Calculated properties

Task: estimate the MACE-MPA-0 (machine-learned potential) result for Mo5Ta3 in Im-3m, #229.
Answer: unit cell volume 265.3 Å³ and number of atoms in the cell 16

Q: What does r2SCAN give for LiSn in P213?
A: The unit cell volume (Z = 4) is 168.9 Å³ and the volume per atom is 21.11 Å³.

Q: What does rev-vdW-DF2 give for VS3 in P-1?
A: The unit cell volume (16 atoms) is 275.5 Å³.

Task: estimate the HSE06+D3(BJ) result for C10H4N2S2 in P-1.
Answer: cell volume V 224.7 Å³ and number of formula units Z 1